r²SCAN run on Zn9Au4La (I4/mcm, No. 140) finished: unit-cell volume (Z = 4) = 937.4 Å³
HSE run on ZnBeSi2Sb2P2 (C2, No. 5) finished: unit-cell volume = 345.6 Å³, number of formula units Z = 2